DFT results

| Crystal | Space group | Theory | p-type Fermi surface complexity factor calculated with the HSE06 hybrid functional | mh* in the lightest direction (HSE06) [mₑ] | Largest eigenvalue of the HSE06 hole effective mass tensor [mₑ] | min[E_VB1(k) − E_VB2(k)] for the top two valence bands near the VBM (HSE06) [eV] | Assured valence-band Fermi surface complexity factor Nv*K* from HSE06 | Assured m*_DOS,h (HSE06) [mₑ] |
|---|---|---|---|---|---|---|---|---|
| AgAl3As2Te2 | P-4m2 | HSE06 | 2.3 | 0.47 | 3.26 | 0.13 | 0.9 | 0.55 |